Calculated properties

At the r²SCAN+rVV10 level, LaCoSi [P4/nmm] shows a vibrational entropy (50 K) of 7.8 J/(mol K), a vibrational entropy (100 K) of 27.3 J/(mol K), a vibrational entropy (200 K) of 63.0 J/(mol K), a vibrational entropy (298 K) of 88.8 J/(mol K), a vibrational entropy (600 K) of 138.3 J/(mol K) and a vibrational entropy (1000 K) of 176.1 J/(mol K). At the DFT-PBEsol level, MgNi2Al [P4/mmm] shows a lowest optical phonon at the zone centre (negative if imaginary) of 107.5 cm⁻¹, a mean linear thermal expansion coefficient at 300 K of 13.73 10⁻⁶/K, a mean Grüneisen parameter at 300 K of 1.829, a heat capacity at constant pressure at 300 K of 93.08 J/(mol K) and an entropy at 298.15 K of 107.28 J/(mol K).